Calculated properties

At the r2SCAN level, Sr2Pt3Cu (R-3m) shows an energy above the convex hull of 9 meV atom⁻¹, a cohesive energy of 4.87 eV atom⁻¹, a DOS(EF) of 0.49 per eV per atom, a Sommerfeld parameter γ from the bare DOS at EF of 6.90 mJ/(mol K²), a crystallographic density Dx of 11.72 g/cm³ and a formation energy per atom including spin-orbit coupling of -0.745 eV atom⁻¹.
At the r2SCAN level, V2Mo3 (R-3m) shows an energy above the convex hull of 0.0 meV atom⁻¹, a cohesive energy of 5.38 eV atom⁻¹, a DOS(EF) of 0.57 per eV per atom, a Sommerfeld parameter γ from the bare DOS at EF of 6.75 mJ/(mol K²) and a crystallographic density Dx of 8.86 g/cm³.
According to r2SCAN, Ni2Rh2IrPt2 (C2/m) has an energy above the convex hull of 80 meV atom⁻¹, a cohesive energy of 5.53 eV atom⁻¹, a DOS(EF) of 1.22 per eV per atom, a Sommerfeld parameter γ from the bare DOS at EF of 20.09 mJ/(mol K²), a crystallographic density Dx of 15.84 g/cm³ and a formation energy per atom including spin-orbit coupling of -0.012 eV atom⁻¹.
At the r2SCAN level, CaAg2Al5 (Immm) shows an energy above the convex hull of 34 meV atom⁻¹, a cohesive energy of 3.42 eV atom⁻¹, a DOS(EF) of 0.26 per eV per atom, a Sommerfeld parameter γ from the bare DOS at EF of 4.96 mJ/(mol K²) and a crystallographic density Dx of 4.25 g/cm³.